formula, symmetry, method, result
NiCoFe2Cu, No. 99, PET-OMat-S (machine-learned potential), unit-cell volume 113.6 Å³; number of formula units Z 2; volume per atom 11.36 Å³
PbS, No. 38, rev-vdW-DF2, unit-cell volume (Z = 6) 345.3 Å³
NiY2CaO5, No. 62, r²SCAN+U, unit-cell volume (36 atoms) 478.4 Å³
PtIr3, No. 166, r2SCAN, "unit cell volume (hexagonal axes, 12 atoms) 173.6 Å³"
GaTlCs2Cl3F3, No. 160, PBE, volume of the conventional unit cell (hexagonal axes) 796.3 Å³; number of atoms in the cell 30
Pd2ZrYSb2, No. 164, HSE06, cell volume V (6 atoms) 126.7 Å³
Cu2La, No. 191, WC, cell volume V 59.99 Å³; number of atoms in the cell 3
VCeNa2O4, No. 10, r²SCAN+U, unit cell volume (8 atoms) 102.4 Å³
HfCs2F6, No. 164, vdW-DF-cx, unit-cell volume (9 atoms) 177.2 Å³; volume per atom 19.69 Å³
KBiO2, R-3m, PBE, "unit cell volume (hexagonal axes, 12 atoms) 216.2 Å³; volume per atom 18.01 Å³"
Al2Au10Ba, No. 69, r2SCAN, volume of the conventional unit cell (52 atoms) 1009 Å³
VZr3O, No. 221, r2SCAN, volume of the conventional unit cell 88.15 Å³; number of atoms in the cell 5
Ga3Pd2Sr, No. 63, r2SCAN, unit cell volume (24 atoms) 460.8 Å³
Ni3Nb, No. 59, r²SCAN+rVV10, unit cell volume (Z = 2) 95.42 Å³; volume per atom 11.93 Å³
Mn6Tm6As17, No. 217, PBE, conventional cell volume (Z = 2) 1176 Å³; volume per atom 20.28 Å³
Ti3AlC, Pm-3m, PBEsol, conventional cell volume 70.99 Å³; number of atoms in the cell 5